Task: estimate the r²SCAN result for cubic Ag2TiIn intermetallic (Fm-3m, no. 225) (remark: metallic, and in good metals electrons carry most of the heat).
Answer: electronic part of the thermal conductivity at room temperature derived from the electrical resistivity via the W–F law 26 W/m-K, bulk modulus divided by modulus of rigidity 4.28, compressional wave velocity 3.95 km/s, speed of sound (transverse waves) 1.67 km/s, average sound speed v_avg 1.89 km/s, Debye temperature (ΘD) 214 K and amorphous limit of the lattice thermal conductivity 0.59 W/m-K

Task: estimate the r²SCAN result for tetragonal HfVAl6 intermetallic (P4/mmm, no. 123) (remark: metallic, and in good metals electrons carry most of the heat).
Answer: electronic part of the thermal conductivity at room temperature derived from the electrical resistivity via the W–F law 38 W/m-K, bulk modulus divided by modulus of rigidity 1.17, compressional wave velocity 7.10 km/s, speed of sound (transverse waves) 4.49 km/s, average sound speed v_avg 4.94 km/s, Debye temperature (ΘD) 587 K and amorphous limit of the lattice thermal conductivity 1.4 W/m-K